First-principles data

Ta₃Os₂C₃ in I4/mmm; r²SCAN; cell volume (16 atoms): 192.3 Å³; volume per atom: 12.02 Å³
SrSnNbN₃ in Pcca; r²SCAN; unit-cell volume: 393.1 Å³; number of atoms in the cell: 24
ZnIn₃AsSe₄ in P1; PBEsol; unit cell volume (Z = 1): 242.4 Å³
SrSnWO₆ in P312; PBEsol; cell volume (9 atoms): 129.7 Å³
TiNbC₂ in P4/mmm; LDA; unit cell volume (Z = 1): 41.74 Å³; volume per atom: 10.44 Å³
AgCu₂Sn in P6̄m2; PBEsol; conventional cell volume: 64.84 Å³; number of atoms in the cell: 4
RuWO₅ in I4mm; PBE; conventional cell volume: 242.7 Å³; number of atoms in the cell: 14
Cu₂ZnSnTe₂Se₂ in C2; HSE06; unit cell volume (Z = 2): 417.9 Å³
RbCuMn2Cl8 in P-3; r²SCAN+U+rVV10; cell volume: 292.3 Å³; number of atoms in the cell: 12
Ni₆CSi₂ in P6̄2m; PET-OMat-S (machine-learned potential); volume of the unit cell (9 atoms): 91.35 Å³
TiGe in F4̄3m; MACE-MPA-0 (machine-learned potential); unit-cell volume: 206.2 Å³; number of formula units Z: 4
TaW₂Mo₃C₆ in P3m1; PBE; unit cell volume (12 atoms): 127.8 Å³; volume per atom: 10.65 Å³